| crystal | symmetry | system | method | remark | result |
|---|---|---|---|---|---|
| Ag₂Cu₃F₈ | No. 12 | - | HSE06 hybrid DFT | - | computed bandgap 3.55 eV |
| half-Heusler HfCoSb | - | - | r2SCAN meta-GGA | - | electron effective mass for density of states calculations 3.7 m0; effective conduction band density of states (300 K) 1.8e+20 cm⁻³; energy separation between the two lowest conduction bands 1.10 eV; m_h 1.2 m0; hole density-of-states effective mass 6.5 m0; effective density of states in the valence band at 300 K 4.2e+20 cm⁻³ |
| SnSiGeO6 | P1 | +2.4% biaxial strain in the (010) plane | r2SCAN meta-GGA | doubtful | reciprocal of the direction-averaged inverse hole effective mass 4.721 m0 |
| Al5Sb3Te3 | Pmm2 | - | r2SCAN+rVV10 and r2SCAN | - | band center of the strongest IR absorption 311 cm⁻¹; I_IR of the strongest band 524 km/mol; sum of IR intensities 2950 km/mol; frequency of the highest polar LO mode 365 cm⁻¹ |
| Ag₂Ti₄O₉ | No. 12 | O self-interstitial (Oᵢ), in equilibrium with the competing phases the host would decompose into | r2SCAN with HSE06 band edges | further charges may be stable | defect formation energy E^f for a mid-gap Fermi level 0.25 eV |
| Ba7Al4Sb9 | Pmmn | (010) surface, ending in Ba over Sb and Ba2AlSb2 | r2SCAN+rVV10 | - | vertical relaxation of surface barium (negative towards the centre of the slab) -0.41 Å |
| C₁₅H₁₇AgN₂O₂S | No. 2 | - | r2SCAN+rVV10 | - | stiffness matrix element C44 5.3 GPa; stiffness matrix element C55 7.9 GPa; stiffness matrix element C66 8.6 GPa; stiffness matrix element C14 0.9 GPa; stiffness matrix element C15 -4.7 GPa; stiffness matrix element C16 -0.2 GPa |
| T2-V₅SiB₂ | - | - | r2SCAN meta-GGA | - | energy of the highest-frequency phonon mode 80 meV |
| PrCo₂In | No. 51 | - | r2SCAN meta-GGA | - | N_5d(E_F) of Pr in states/(eV·Pr atom) 0.58; N_3d(E_F) of Co in states/(eV·Co atom) 0.46; N_5s(E_F) of In in states/(eV·In atom) 0.036; N_5p(E_F) of In in states/(eV·In atom) 0.35 |
| TlAm2F8 | C2/m | - | r2SCAN meta-GGA | - | DOS at the Fermi level (SOC included) 0.69 per eV per atom |
| FeSbSe | Pmn21 | - | r2SCAN meta-GGA | - | unsigned on-site spin magnetic moment (Fe, w/ SOC) 1.46 Bohr magnetons |
| Ta3Mo4Cr | P4/mmm | - | r2SCAN meta-GGA | - | interband imaginary permittivity ε″ at 3 eV 19; interband imaginary permittivity ε″ at 5 eV 16 |
| Fe₆₁Co₁₉Zr₁₄B₆ metallic glass (at.%) | - | - | r2SCAN meta-GGA | a learned potential made the glass | mass density (ρ) 7.56 g/cm3 |
| LaAu₂Al₅ | No. 71 | - | r2SCAN meta-GGA | - | unscreened free-carrier plasma energy ħω_p 4.12 eV; lowest principal unscreened plasma frequency 3.70 eV; lowest plasmon energy 14.23 eV; opaque-surface solar absorptance α_sol 39 %; visible light transmission (VLT) through a 10 nm film 13 %; width of the photon-energy range with hyperbolic dispersion 0.00 eV |
| Y2Sc3Pd2 | C2/m | - | r2SCAN meta-GGA | - | local magnetic moment on Y 0.21 Bohr magnetons; local magnetic moment on Pd 0.05 Bohr magnetons |
| Na2CdGeF8 | Cmmm | - | r2SCAN meta-GGA | - | main component V_zz of the EFG tensor at Ge -2.49 ×10²¹ V/m²; η_Q(Ge) 0.69; absolute value of the nuclear quadrupole coupling constant of germanium 11.8 MHz; frequency of the uppermost Ge NQR line 1.89 MHz |
| MgZn6Ga2 | Immm | (010) surface, 3.7 Å film | r2SCAN+D3(BJ) | - | computed bandgap 0.00 eV |
| MgRh₅ | No. 155 | at 3 GPa | HSE06 hybrid DFT | - | atomic volume 13.6 Å3/atom |
| LiMnVO₄ | No. 91 | temperature: 300, grain: 50 | HSE06 hybrid DFT | - | proportion of heat-carrying phonon scattering due to 4-phonon interactions at 300 K (Peierls-Boltzmann equation, HSE06 hybrid functional) 14.9 %; mean free path above which phonons carry half of the heat at 300 K (Boltzmann transport, HSE06) 8.1 nm; proportion of κ_lat remaining with grain-boundary scattering in 50 nm grains at 300 K (HSE06 hybrid functional) 85.5 % |
| FeCo₃ | No. 2 | - | r2SCAN meta-GGA | - | modulus of elasticity in shear 111 GPa; tensile modulus 280 GPa; Poisson's ratio ν 0.27; calculated density 8.64 g/cm3; incompressibility K 201 GPa; universal anisotropy 0.86 |
| MoCr₃B₄ | No. 44 | - | r2SCAN meta-GGA | - | density of states at the Fermi level 0.36 per eV per atom |
| CaYIr | No. 216 | - | r2SCAN meta-GGA | - | n(Y 4d) per atom summed over filled states 2.0; band center ε_4d − E_F of occupied Y states -2.05 eV; n(Ir 5d) per atom summed over filled states 8.5; band center ε_5d − E_F of occupied Ir states -2.26 eV |
| KTlSiF₆ | No. 149 | - | r2SCAN shifted to the HSE06 gap + spin-orbit coupling | - | refractive index in the long-wavelength limit 1.47; electronic contribution to the dielectric constant 2.16; refractive index n (λ = 589 nm) 1.48; zero-frequency electronic birefringence Δn(0) 0.008; Δn at 589 nm 0.008; Abbe number (ν_d) 49 |
| Ti₂Ni₂Al | No. 127 | Co-on-Ni substitution (CoNi), 1/12 substitution | r2SCAN+rVV10 | doubtful: it includes the strain energy of another functional's geometry | ΔE_sub 0.36 eV |